Simulation summary

* V5Se4 (C2/m), at 600 K: r²SCAN 50% quantile of the κ_L-weighted phonon frequency distribution 63 cm-1, 90% quantile of the κ_L-weighted phonon frequency distribution 138 cm-1
* CuMnCr4S8 (F-43m), at 300 K: r²SCAN 50% quantile of the κ_L-weighted phonon frequency distribution 51 cm-1, 90% quantile of the κ_L-weighted phonon frequency distribution 118 cm-1
* zircon-type GdVO4, calculated at 600 K: r²SCAN 50% quantile of the κ_L-weighted phonon frequency distribution 63 cm-1, 90% quantile of the κ_L-weighted phonon frequency distribution 252 cm-1
* YMoN3 (Pmc21), at 300 K: r²SCAN 50% quantile of the κ_L-weighted phonon frequency distribution 78 cm-1, 90% quantile of the κ_L-weighted phonon frequency distribution 245 cm-1
* Ba2ScIrO6 (Fm-3m), calculated at 300 K: r²SCAN 50% quantile of the κ_L-weighted phonon frequency distribution 72 cm-1, 90% quantile of the κ_L-weighted phonon frequency distribution 195 cm-1
* CaCuF4 (I4/mcm), at 300 K: r²SCAN 50% quantile of the κ_L-weighted phonon frequency distribution 60 cm-1, 90% quantile of the κ_L-weighted phonon frequency distribution 218 cm-1
* Ti3V2O9 (C2/c), at 600 K: r2SCAN+U 50% quantile of the κ_L-weighted phonon frequency distribution 86 cm-1, 90% quantile of the κ_L-weighted phonon frequency distribution 260 cm-1
* BiCo2BP2O10 (P21/m), at 600 K: r2SCAN+U 50% quantile of the κ_L-weighted phonon frequency distribution 51 cm-1, 90% quantile of the κ_L-weighted phonon frequency distribution 259 cm-1
* Ni(ClO4)2 (R-3), calculated at 300 K: r2SCAN+rVV10 90% quantile of the κ_L-weighted phonon frequency distribution 174 cm-1
* NiSeO4 (Cmcm), at 600 K: r2SCAN+U 50% quantile of the κ_L-weighted phonon frequency distribution 79 cm-1, 90% quantile of the κ_L-weighted phonon frequency distribution 196 cm-1
* CoNb2O6 (Pbcn), at 600 K: r2SCAN+U 50% quantile of the κ_L-weighted phonon frequency distribution 70 cm-1, 90% quantile of the κ_L-weighted phonon frequency distribution 226 cm-1
* Ag2CdSiTe2Se2 (Fmm2), at 300 K: r2SCAN+rVV10 50% quantile of the κ_L-weighted phonon frequency distribution 26 cm-1, 90% quantile of the κ_L-weighted phonon frequency distribution 86 cm-1